DFT results

In9B (P-31m) by r2SCAN => net magnetic moment 0.00 μB/formula unit